When Cs3Ta(O2)4 in I-42m is calculated with at 1064 nm, r2SCAN carried to HSE06's gap by Miller's rule, the maximum SHG coefficient d for parallel pump and harmonic polarizations at 1064 nm is 0.88 pm/V, the powder SHG coefficient at 1064 nm is 0.64 pm/V and the nonlinear optical figure of merit d²/n³ for phase matching at 1064 nm is 0.00 pm²/V².